First-principles data

Bi₅ZrY₃ in P6₃/mcm, no. 193 by r²SCAN+rVV10 => energy above the ground-state hull 70 meV/atom, atomisation energy per atom 4.35 eV/atom, DOS at E_F 0.38 per eV per atom, band-structure Sommerfeld coefficient γ_band 8.10 mJ/(mol K²), crystallographic density D_x 9.32 g cm⁻³, formation energy per atom including spin-orbit coupling -0.811 eV/atom
WTi in Cmmm, no. 65 by r2SCAN meta-GGA => lowest zone-centre optic mode frequency (negative when imaginary) 148.5 cm⁻¹, mean linear thermal expansivity at 300 K 6.482 ppm/K, thermodynamic Grüneisen parameter γ_th at 300 K 1.588, C_p at 300 K 49.14 J/(mol K), third-law entropy at 298.15 K 66.50 J/(mol K)
Y₂SbO₅ in P-1, no. 2 by PET-MAD, harmonic, on a structure that the potential relaxed and DFT didn't => MLIP ratio of the top to the bottom of the first phonon gap (1 if gapless) 1, vibrational zero-point energy calculated with a machine learning force field 61.5 meV/atom, MLIP vibrational entropy S_vib at 298 K 165.6 J/(mol K)
TiAlSbO₆ in P4₂nm, no. 102 by r²SCAN+U, quasi-harmonic to first order, at constant pressure, with the electrons' part, if any => C_p(300 K) from r2SCAN+U 158.4 J/(mol K)
silicon aluminum zirconium oxide glass (Si₀.₆₉Al₀.₂Zr₀.₁₁O₁.₉) by r²SCAN+rVV10 (remark: a learned potential made the glass) => vibrational entropy at 300 K 1.79 k_B per atom, zero-point vibrational energy (ZPVE) 97.9 meV/atom
InRh₂SrSi in P4/nmm, no. 129 by r2SCAN meta-GGA => energy above the ground-state hull 14 meV/atom, atomisation energy per atom 4.75 eV/atom, DOS at E_F 0.39 per eV per atom, band-structure Sommerfeld coefficient γ_band 4.60 mJ/(mol K²), crystallographic density D_x 7.46 g cm⁻³
VTi₂S₃Se₃ in Cm, no. 8 by PBEsol+DMFT => coefficient of the T-linear term in the electronic heat capacity 37.179 mJ/(mol K²)
CrW₂V₅ in I4/mmm, no. 139 by r2SCAN meta-GGA => energy above the ground-state hull 44 meV/atom, atomisation energy per atom 5.35 eV/atom, DOS at E_F 1.07 per eV per atom, band-structure Sommerfeld coefficient γ_band 20.16 mJ/(mol K²), crystallographic density D_x 10.19 g cm⁻³, formation energy per atom including spin-orbit coupling 0.004 eV/atom
Al₅GaFe₆ in Cmmm, no. 65 by r2SCAN meta-GGA => energy above the ground-state hull 0.0 meV/atom, atomisation energy per atom 4.30 eV/atom, DOS at E_F 0.22 per eV per atom, band-structure Sommerfeld coefficient γ_band 6.1 mJ/(mol K²), crystallographic density D_x 5.84 g cm⁻³
Fe3Te4 in R-3 by r2SCAN meta-GGA => energy above the ground-state hull 74 meV/atom, atomisation energy per atom 3.34 eV/atom, DOS at E_F 0.42 per eV per atom, band-structure Sommerfeld coefficient γ_band 6.93 mJ/(mol K²), crystallographic density D_x 6.89 g cm⁻³, formation energy per atom including spin-orbit coupling -0.040 eV/atom
Ba3RhZn2 in Pnma by r2SCAN meta-GGA => energy above the ground-state hull 28 meV/atom, atomisation energy per atom 2.69 eV/atom, DOS at E_F 0.77 per eV per atom, band-structure Sommerfeld coefficient γ_band 10.92 mJ/(mol K²), crystallographic density D_x 5.21 g cm⁻³
1T-TiTe2 in P-3m1 by r²SCAN+rVV10 => energy above the ground-state hull 0.0 meV/atom, atomisation energy per atom 4.14 eV/atom, DOS at E_F 0.42 per eV per atom, band-structure Sommerfeld coefficient γ_band 2.94 mJ/(mol K²), crystallographic density D_x 6.14 g cm⁻³, formation energy per atom including spin-orbit coupling -0.828 eV/atom; vs experiment: cohesive energy 3.84 eV per atom (heats of formation), density 6.26 g/cm³ (CdI2 type, X-ray diffraction), formation enthalpy -50.9 kcal/mol